{"formula": "MnRhNiSi", "sg": "F-43m", "xc": "PET-OMat-S (machine-learned potential)", "unit cell volume (16 atoms) [Å³]": 200.6, "volume per atom [Å³]": 12.54}
{"formula": "Zr2FePtAs2", "sg": "I-42d", "xc": "r2SCAN", "unit-cell volume [Å³]": 432.9, "number of atoms in the cell": 24}
{"formula": "WPt3", "sg": "P63/mmc", "xc": "HSE06", "conventional cell volume [Å³]": 120.9, "number of formula units Z": 2}
{"formula": "UCuAs2", "sg": "P4/nmm", "xc": "r2SCAN", "volume of the conventional unit cell [Å³]": 151.6, "number of formula units Z": 2}
{"formula": "Y4Bi3PS4", "sg": "I-42m", "xc": "PET-OMat-S (machine-learned potential)", "unit cell volume [Å³]": 580.2, "number of atoms in the cell": 24}
{"formula": "SnPbAs2", "sg": "R3m", "xc": "LDA", "unit cell volume (hexagonal axes, 12 atoms) [Å³]": 292.2, "volume per atom [Å³]": 24.35}
{"formula": "AlTeS", "sg": "P21/c", "xc": "PBEsol", "unit cell volume (12 atoms) [Å³]": 273.1}
{"formula": "Ti4Cu3", "sg": "I4/mmm", "xc": "PBEsol", "unit cell volume [Å³]": 200.0, "number of formula units Z": 2}